When SrCaHgSbAs (Cmc21) is calculated with r2SCAN, the unit cell volume (20 atoms) is 591.8 Å³. When Ti2Pd3NiGe3 (Amm2) is calculated with PBEsol, the unit cell volume (Z = 2) is 267.3 Å³. We ran PET-OMAD-S (machine-learned potential) on AgCuS (Cmcm) and found that its unit cell volume is 211.4 Å³ and its number of atoms in the cell is 12. When VO2F (P1) is calculated with r2SCAN, the unit cell volume is 289.4 Å³ and the number of formula units Z is 6. We ran r2SCAN on SrSiTeO6 (P312) and found that its unit cell volume (9 atoms) is 115.3 Å³. When La2CrFeO6 (R-3) is calculated with PBEsol (remark: doubtful), the unit cell volume (hexagonal axes) is 328.3 Å³ and the number of formula units Z is 3. We ran SevenNet-0 (machine-learned potential) on Ag8In2Sb (C2/m) and found that its unit cell volume (Z = 2) is 455.4 Å³. We ran r2SCAN on Ca6IrAg5 (Cmmm) and found that its unit cell volume is 573.6 Å³, its number of formula units Z is 2 and its volume per atom is 23.90 Å³. When ordered Ge0.75Si0.25 (R3m) is calculated with Tersoff (force field), the unit cell volume (hexagonal axes) is 263.2 Å³ and the number of atoms in the cell is 12. We ran PET-OMAD-S (machine-learned potential) on PdPtAs4 (P-1) and found that its unit cell volume (6 atoms) is 118.7 Å³. We ran HSE06 on CdIn2SnAs4 (I-42m) and found that its unit cell volume is 454.5 Å³, its number of atoms in the cell is 16 and its volume per atom is 28.40 Å³. When CaLaAu3 (Cmcm) is calculated with r2SCAN, the unit cell volume is 495.2 Å³ and the number of formula units Z is 4.